DFT results

## PbSnZn2Te4 [I-4, tetragonal]
GGA-PBEsol results
conventional cell volume: 560.0 Å³
number of atoms in the cell: 16

## BaRh2Sb2 [I4/mmm, tetragonal]
HISS results
cell volume (10 atoms): 243.5 Å³

## La2AuCuGe2 [P3m1, trigonal]
PET-OMAD-S (machine-learned potential) results
unit-cell volume: 132.7 Å³
number of atoms in the cell: 6

## CuP2 [P21/c, monoclinic]
r²SCAN results
unit-cell volume (Z = 4): 191.8 Å³

## ordered Cd2Bi3I0.5Cl0.5 [C2, monoclinic]
r²SCAN results
unit cell volume: 862.9 Å³
number of atoms in the cell: 24

## Li2ZrWO6 [P4/m, tetragonal]
PBE+U results
cell volume V: 119.1 Å³
number of atoms in the cell: 10

## ZnGaAsO [Pca21]
HSE results
volume of the conventional unit cell (16 atoms): 267.4 Å³

## Cu3O4 [Fd-3m, cubic]
PET-OMat-S (machine-learned potential) results
unit cell volume: 575.3 Å³
number of formula units Z: 8

## Bi3ScS3Te3 [Pm, monoclinic]
HSE06+D3(BJ) results
volume of the conventional unit cell (10 atoms): 273.3 Å³
volume per atom: 27.33 Å³

## Cs3Mn2H9 [P63/mmc, hexagonal]
r²SCAN results
unit cell volume (28 atoms): 548.8 Å³

## K4Ti2Ta2O11 [R-3m, rhombohedral]
r²SCAN results
volume of the conventional unit cell (hexagonal axes, 57 atoms): 824.2 Å³
volume per atom: 14.46 Å³

## UHfZr2C4 [R3m, rhombohedral]
r²SCAN results
cell volume (hexagonal axes): 325.4 Å³
number of formula units Z: 3

## LaCaPS [R-3m]
GGA-PBEsol results
volume of the conventional unit cell (hexagonal axes): 630.7 Å³
number of atoms in the cell: 24

## ZnIn2SnN4 [I-4, tetragonal]
PET-OMAD-S (machine-learned potential) results
cell volume: 231.2 Å³
number of formula units Z: 2

## beta-Sn2P2O7 [P-1, triclinic]
r²SCAN results
cell volume: 668.4 Å³
number of formula units Z: 4

## SnTe [Cmcm, orthorhombic]
rVV10 results
remark: doubtful: it relaxed to a cell whose proportions differ from the given one's by over 8%
unit cell volume (8 atoms): 311.3 Å³